Within r²SCAN, Sc3AlO (space group Cmmm) is found to have an unscreened Drude plasma energy of 2.61 eV, an unscreened plasma energy (minimum over polarisation directions) of 2.48 eV, a lowest volume plasmon energy E_p of 9.44 eV, a solar absorptance of an opaque sample of 48 %, a luminous transmittance of a 10 nm thick film of 25 % and a hyperbolic bandwidth of 0.00 eV.
Ga2Sn4BiAs (space group I-4) was studied in SevenNet-l3i5 (machine-learned potential), where its Hill-averaged shear modulus G_H equals 6.50 GPa, its VRH-averaged elastic modulus E equals 18.22 GPa, its maximum zone-centre vibrational frequency of the computational cell equals 211.1 cm^-1, its mixing energy relative to GaSn2Bi and GaSn2As in the I-42d structure equals 6.026 meV atom⁻¹, its ν_H equals 0.402 and its isotropic aggregate V_P equals 2.624 km/s.
Within r2SCAN + spin-orbit coupling, InMo3Te3 (space group P63/m) (remark: The undoped crystal's own electrons and holes change the coefficient by 10 μV/K or more up to 10²⁰ per cm³ at 300 K, up to 10²⁰ at 600 K and up to 10²⁰ at 900 K, and the second set's often at heavier doping and lower temperature too. Those values, of which some even have their sign reversed, hang on the overlap, and on giving electrons and holes the same relaxation time. r2SCAN can close a real gap) is found to have a 300 K thermoelectric power (TEP) without doping of 22 uV/K, a 600 K thermoelectric power (TEP) without doping of 2 uV/K and a 900 K thermoelectric power (TEP) without doping of -6 uV/K.
Within r2SCAN+D3(BJ), Ge2S2SeTe (space group Pm) (+0.5% biaxial strain in the (100) plane) is found to have a distance from germanium to the furthest atom in its first coordination sphere of 2.880 angstrom and an ε_⊥ (normal to the (100) plane) of -0.309 %.